{"formula": "P42/mnm MgF2(100) on P-3m1 CaMg2Bi2(10-11)", "xc": "r2SCAN+rVV10 with HSE06 band edges", "valence offset (film less substrate) [eV]": -8.05, "conduction offset (film less substrate) [eV]": 1.01}
{"formula": "Sr2Pd3AuAl4", "sg": "No. 115", "xc": "DFT (r2SCAN)", "resistivity times mean free path along worst axis [×10⁻¹⁶ Ω m²]": 24.4}
{"formula": "CaMgZnAl", "sg": "No. 216", "case": "at 4.5 GPa", "xc": "DFT (r2SCAN)", "lowest optical phonon at the zone centre (negative if imaginary) [cm⁻¹]": 133.0}
{"formula": "Cd2TcI8", "sg": "C2/m", "xc": "r2SCAN+rVV10", "mean Bader charge (Cd) [e]": 0.82, "mean Bader charge (Tc) [e]": 1.01, "mean Bader charge (I) [e]": -0.33}
{"formula": "BaSnSb", "sg": "P4/nmm", "case": "121Sb Mössbauer spectrum", "xc": "r2SCAN+rVV10", "isomer shift against InSb (Sb) [mm/s]": 0.22, "quadrupole coupling (Sb) [mm/s]": -9.82, "field gradient Vzz (Sb) [×10²¹ V/m²]": 22.4, "field gradient's asymmetry (Sb)": 0.00}
{"formula": "Sr5Nb3O13", "sg": "No. 176", "xc": "DFT (r2SCAN)", "volume [Å³ per atom]": 16.9}
{"formula": "ScNbNi4Al2", "sg": "No. 123", "xc": "DFT (r2SCAN)", "bulk modulus [GPa]": 163}
{"formula": "FeNiGa", "sg": "P3m1", "xc": "DFT (r2SCAN)", "unscreened plasma energy of free electrons [eV]": 5.93, "least unscreened plasma energy over polarisations [eV]": 5.81, "lowest plasmon [eV]": 15.44, "plasmonic quality −ε1/ε2 at 633 nm": 0.12, "sunlight absorbed by an opaque piece [%]": 41, "daylight through a 10 nm film [%]": 31}
{"formula": "Ba2SrRuSe6", "sg": "No. 148", "xc": "PBEsol+DMFT", "largest lasting moment of a d shell in the paramagnet [μB]": 1.969, "largest instantaneous moment of a d shell [μB]": 2.384}
{"formula": "Mn2Ni4Zn3", "sg": "P-3m1", "xc": "DFT (r2SCAN)", "interband ε2 (3 eV)": 13, "interband ε2 (5 eV)": 5.9}
{"formula": "Mg2Ir5AlB2", "sg": "No. 127", "xc": "DFT (r2SCAN)", "electrons per atom (filled shells, Ir 5d)": 8.1, "band centre from the Fermi level (filled shells, Ir 5d) [eV]": -3.15, "electrons per atom (filled shells, Al 3p)": 2.4, "band centre from the Fermi level (filled shells, Al 3p) [eV]": -4.16, "electrons per atom (filled shells, B 2p)": 2.6, "band centre from the Fermi level (filled shells, B 2p) [eV]": -5.24}
{"formula": "CaRhGa5", "sg": "No. 123", "xc": "DFT (r2SCAN)", "resistivity times mean free path along worst axis [×10⁻¹⁶ Ω m²]": 19.6}
{"formula": "RaZrS3", "sg": "No. 62", "case": "(100)-oriented surface", "xc": "r2SCAN+rVV10", "surface energy [J/m²]": 0.74}
{"formula": "BaMg5P4", "sg": "No. 164", "xc": "TASK", "calculated excess of the least direct gap over the band gap in TASK [eV]": 0.71}
{"formula": "KMgH9C2O10", "sg": "P-1", "case": "holes", "xc": "r2SCAN+SOC", "remark": "The holes are so heavy that they may hop rather than move in bands, which the calculation assumes", "Seebeck coefficient at 900 K (doping 1e+18 per cm³) [μV/K]": 809, "Seebeck coefficient at 900 K (doping 1e+19 per cm³) [μV/K]": 610, "Seebeck coefficient at 900 K (doping 1e+20 per cm³) [μV/K]": 412, "Seebeck coefficient at 900 K (doping 1e+21 per cm³) [μV/K]": 207}
{"formula": "Pb2YbSbO6", "sg": "No. 12", "xc": "DFT (r2SCAN)", "calculated band gap [eV]": 0.80}
{"formula": "P-3m1 Cs2PtC2(10-10) on R-3m NaLuS2(10-11)", "xc": "r2SCAN+rVV10", "work of separation [J/m²]": 0.47, "shortest distance across [Å]": 2.42, "interface dipole [eV]": -1.06}
{"formula": "GaVO4", "sg": "Cmcm", "case": "V vacancy", "xc": "r2SCAN with HSE06 band edges", "remark": "further charges may be stable", "transition level above valence band (-2/-3) [eV]": 4.33, "transition level below conduction band (-2/-3) [eV]": 0.43}
{"formula": "In3AlAs4", "sg": "P-43m", "xc": "r2SCAN+rVV10 and r2SCAN", "elastic constant (C11) [GPa]": 92.0, "elastic constant (C12) [GPa]": 50.7, "elastic constant (C44) [GPa]": 42.3}
{"formula": "MoWGe4", "sg": "No. 65", "case": "1/1 superlattice", "xc": "PBEsol+DMFT", "largest lasting moment of a d shell in the paramagnet [μB]": 0.051, "largest instantaneous moment of a d shell [μB]": 1.709, "mass enhancement of the quasiparticles": 1.041}
{"formula": "BaYAgTe3", "sg": "No. 63", "xc": "HSE06+SOC", "undoped Seebeck coefficient (600 K) [μV/K]": 88, "undoped Seebeck coefficient (900 K) [μV/K]": 28}
{"formula": "cubic Si(100) covered by tetragonal CuAlS2(110), lattice match 3", "xc": "r2SCAN+rVV10", "work of separation [J/m²]": 0.991, "shortest distance across [Å]": 2.21, "interface dipole [eV]": -0.0281}
{"formula": "chalcopyrite ZnSnAs2", "case": "+1% biaxial strain in (001), no Poisson relaxation", "xc": "PET-MAD-S 1.6 (machine-learned potential)", "lowest optical phonon at the zone centre (negative if imaginary) [cm⁻¹]": 73.08}
{"formula": "Sc3Rh2Ir", "sg": "P-3m1", "xc": "DFT (r2SCAN)", "permittivity at 633 nm (ε1)": -7.5, "permittivity at 633 nm (ε2)": 10}